At the HSE06 level, Ag₂ZnSiS₂Te₂ [Fmm2] shows a ΔE_f of -0.37 eV atom⁻¹.